DFT results

* Ca2AgSn2 (P4/mbm): r²SCAN nearest neighbours (Ag–Sn) 2.90 Å, nearest neighbours (Ca–Sn) 3.18 Å
* monoclinic ordered Mg0.25Cd0.75S0.75Te0.25 (#8), Bi_Te (next to 3 Cd and 1 Mg), site fraction 1/4: PBEsol+D3 (remark: doubtful: it includes the strain energy of another functional's geometry) substitution energy 1.74 eV
* Sr3GdCoO6 (R-3c): r²SCAN+U nearest neighbours (Co–O) 2.00 Å, nearest neighbours (Gd–O) 2.28 Å, nearest neighbours (Sr–O) 2.58 Å
* orthorhombic KCeCuTe3 (#63): r²SCAN+rVV10 electron density of states mass 26 m_e, effective density of conduction states at 300 K 3.4e+21 per cm³, distance to the next conduction band 0.00 eV, hole mass 1.4 m_e, hole density of states mass 2.3 m_e, effective density of valence states at 300 K 8.8e+19 per cm³
* trigonal La2O3(0001) on CaAl4O7(100): r²SCAN+rVV10 work of separation 1.44 J/m², shortest distance across 1.78 Å, interface dipole 0.16 eV
* wurtz-kesterite Ag2FeSiS4, evaluated at temperature T = 300 K: r²SCAN lattice thermal conductivity 0.62 W/(m K), isotopically pure lattice thermal conductivity 0.62 W/(m K), lattice thermal conductivity in 100 nm grains 0.49 W/(m K), lattice thermal diffusivity 0.35 mm²/s, isochoric heat capacity 1.77 MJ/(m³ K), heat capacity weighted anharmonic linewidth percent of frequency 4.4
* orthorhombic NiRh5Zn6 (#71): r²SCAN bulk modulus 190 GPa
* tetragonal CuMgAuSiTe4 (#82): r²SCAN's bands fitted to HSE06's (with spin-orbit coupling) band gap of the bands used, in HSE06 with spin-orbit coupling 1.24 eV
* rhombohedral Cd2AlAsS2 (#160): HSE06 calculated band gap 0.00 eV
* orthorhombic Na5TiCl8 (#65): r²SCAN+U+rVV10 energy above hull 5 meV/atom, density 2.21 g/cm³
* tetragonal Y5IrSe4 (#139): r²SCAN states at Fermi level with spin-orbit coupling 0.50 per eV per atom
* In3GaO6 (Cmc21): r²SCAN field gradient Vzz (Ga) -6.50 ×10²¹ V/m², field gradient's asymmetry (Ga) 0.33, quadrupole coupling size (Ga) 26.9 MHz, highest NQR line (Ga) 13.7 MHz